Computed values

1. Ba1 O6 Sr1 Ti1 Zr1 (F-43m, cubic): rigid-ion Morse (force field) unit cell volume 537.4 Å³, number of formula units Z 4
2. rock-salt VN (Fm-3m, cubic): r2SCAN0 unit cell volume 73.84 Å³, number of atoms in the cell 8